When AlHSe [P3m1] is calculated with r2SCAN+rVV10, the volume of the unit cell is 63.48 Å³ and the number of atoms in the cell is 3.
When the zirconium palladium antimonide ZrPdSb [Pnma] is calculated with DFT (r2SCAN), the volume of the unit cell is 236.5 Å³ and the number of formula units Z is 4.
We ran r2SCAN+rVV10 on C16H13N3O3 [R3] and found that its unit cell volume (hexagonal axes, 105 atoms) is 1017 Å³.
We ran DFT (r2SCAN) on the rubidium aluminum germanide RbAl2Ge2 [I4/mmm] and found that its unit cell volume (Z = 2) is 255.8 Å³ and its volume per atom is 25.58 Å³.
We ran DFT (r2SCAN) on NbC6 [P6/mmm] and found that its unit-cell volume is 62.72 Å³ and its number of atoms in the cell is 7.
When the cesium indium telluride CsInTe2 [C2/c] is calculated with r2SCAN+D4, the cell volume is 2797 Å³ and the number of formula units Z is 16.
When Ga3AlPAs3 [Pmm2] is calculated with DFT (r2SCAN), the unit cell volume is 177.0 Å³ and the number of formula units Z is 1.
When the bismuth copper sulfide BiCuS [Pnma] is calculated with revTPSS, the unit cell volume is 257.6 Å³, the number of atoms in the cell is 12 and the volume per atom is 21.47 Å³.
We ran PET-OMAD-S (machine-learned potential) on the hafnium selenide HfSe2 [Pca2_1] and found that its cell volume (12 atoms) is 265.5 Å³.
We ran DFT (r2SCAN) on the potassium copper oxide KCu2O4 [Cmmm] and found that its cell volume V (14 atoms) is 214.5 Å³.
When TiW [Fd-3m] is calculated with DFT (r2SCAN), the volume of the conventional unit cell (16 atoms) is 257.8 Å³.
When AlAu16Be14Ir10Zn4 [I4/m] is calculated with DFT (r2SCAN), the unit cell volume is 1202 Å³, the number of atoms in the cell is 90 and the volume per atom is 13.35 Å³.